{"formula": "PSeU", "sg": "No. 129", "xc": "r²SCAN", "distance to the convex hull [meV/atom]": 0.0, "cohesive energy (E_coh) [eV per atom]": 5.10, "DOS(E_F) [per eV per atom]": 0.63, "γ_bare [mJ/(mol K²)]": 4.44, "mass density [g/cm^3]": 8.85, "formation energy per atom including spin-orbit coupling [eV per atom]": -1.304}